First-principles data

When the (110) surface of Ti3Pt4Bi2Sb2 (I-42m) (ending in TiPt2Sb2 over Pt, from the bulk band edges) is calculated with DFT-r2SCAN, the surface ionization potential is 4.65 eV.